Q: What does r2SCAN with spin–orbit coupling give for electrons in the conduction band of Rb₂OHBr in #11?
A: The S at carrier concentration 1e+18 cm⁻³ and T = 900 K is -520 μV/K, the S at carrier concentration 1e+19 cm⁻³ and T = 900 K is -324 μV/K and the S at carrier concentration 1e+20 cm⁻³ and T = 900 K is -145 μV/K.

Task: estimate the DFT-r2SCAN result for ZnCu₂SiSeS₃ in #8.
Answer: isotropic average of the static dielectric tensor 9.5, average polar optical phonon (POP) energy 36 meV and average phonon energy ⟨ħω⟩ 27 meV

Task: estimate the r2SCAN+rVV10 shifted to the HSE06 gap result for C₄H₆N₄O in #14.
Answer: long-wavelength index of refraction 1.83, high-frequency dielectric constant 3.36, 589 nm refractive index 1.88, zero-frequency electronic birefringence Δn(0) 0.520, optical birefringence at 589 nm 0.586 and Abbe number V_d 23

Q: What does r2SCAN+rVV10 with HSE06 band edges give for Fm-3m LiF(100) on P63/mmc MoS2(0001)?
A: The VBO (LiF relative to MoS₂) is -3.68 eV and the CBO (LiF relative to MoS₂) is 6.72 eV.

Q: What does RPA+ on r2SCAN's orbitals give for Cu diffusing interstitially in AlLaO₃ (rhombohedral, q = +2, unpaired electrons: 1) (remark: this method missed its lab check)?
A: The E_mig for diffusion in three dimensions is 2.17 eV.

Task: estimate the r2SCAN+rVV10 result for Rh₂Si₂Se in #62.
Answer: magnetic moment per atom 0.00 μ_B/atom

Q: What does r2SCAN+rVV10 give for C₁₈H₁₀S₄ in #2 (under 2 GPa)?
A: The harmonic average of the effective mass of holes over crystal directions is 1.020 m_0.

Task: estimate the r2SCAN with hybrid band edges result for the interface between a-Y₀.₉Nb₀.₁O₀.₉₇N₀.₄₂ and GaN (remark: a learned potential made the glass).
Answer: VBO (GaN relative to Y₀.₉Nb₀.₁O₀.₉₇N₀.₄₂) -0.247 eV